r²SCAN+rVV10 gives C9H10N4O3 in P-1, triclinic a hole effective mass at 16° from the a axis of 5.8 m0, a hole effective mass at 12° from the normal to the ab plane of 12 m0 and an effective mass of holes at 13° to the b-axis of 21 m0.
r²SCAN+rVV10 gives K2NpGeSe4 in P2/m a mh* (∥ a) of 0.38 m0 and a hole effective mass along [010] of 2.8 m0.
r²SCAN+U predicts that Li2FeCrO4 in P-1, triclinic has an effective mass of holes at 6° to the b-axis of 2.0 m0, a hole mass 15° off the c-axis of 4.4 m0 and an effective hole mass along a direction tilted 13° from the normal to the b–c plane of 10 m0.
DFT (r2SCAN) gives KInF3 in C2/m, monoclinic a hole effective mass along [010] of 0.94 m0 and a hole eff. mass (c direction) of 4.3 m0.
DFT (r2SCAN) gives Cs2Ag3CeF12 in C2, monoclinic a hole effective mass along [010] of 3.3 m0 and a mh* (∥ a) of 3.9 m0.
r²SCAN+rVV10 predicts that C10H9N3O2 in P-1, triclinic has a hole effective mass at 14° from the a axis of 2.6 m0, an effective mass of holes at an angle of 9° to [1−11] of 4.9 m0 and a hole mass 20° off the (010) normal of 10 m0.
DFT (r2SCAN) gives Ag2CrO5 in C2/c a hole mass 8° off the c-axis of 0.51 m0, a hole effective mass along [010] of 2.8 m0 and an effective hole mass along a direction tilted 8° from the normal to the b–c plane of 4.8 m0.
DFT (r2SCAN) predicts that K3LiZn2H8 in P-3m1 has a mh* (ab plane) of 2.5 m0 and a hole eff. mass (c direction) of 0.83 m0.
r²SCAN+U predicts that MgZnV2O6 in Cm, monoclinic has a hole effective mass along [010] of 1.7 m0 and a hole mass 2° off the c-axis of 13 m0.
DFT (r2SCAN) gives Mg2PaOsO8 in Cmmm, orthorhombic a hole eff. mass (c direction) of 0.81 m0, a mh* (∥ a) of 6.2 m0 and a hole effective mass along [010] of 6.4 m0.
DFT (r2SCAN) predicts that Sr3GeO5 in I4/mcm has a mh* (ab plane) of 1.3 m0 and a hole eff. mass (c direction) of 34 m0.
r²SCAN+rVV10 predicts that Ba2SbAt in R-3m has a mh* (ab plane) of 1.9 m0 and a hole eff. mass (c direction) of 3.7 m0.